Task: estimate the r2SCAN meta-GGA result for the 193Ir Mössbauer spectrum of Co2RhIr9 (space group P4/mmm).
Answer: mean isomer shift against Ir metal 0.35 mm/s

Q: What does r2SCAN meta-GGA give for the 193Ir Mössbauer spectrum of Dy3Ir3Ga8 (space group Immm)?
A: The mean isomer shift against Ir metal is -0.22 mm/s.

Q: What does r2SCAN meta-GGA give for the 193Ir Mössbauer spectrum of Al2CoIr2NiTi2 (space group P-4m2)?
A: The mean isomer shift against Ir metal is 1.39 mm/s.

Q: What does r2SCAN meta-GGA give for the 193Ir Mössbauer spectrum of Ge3Ir4La2Mg (space group P-4m2)?
A: The mean isomer shift against Ir metal is 0.31 mm/s.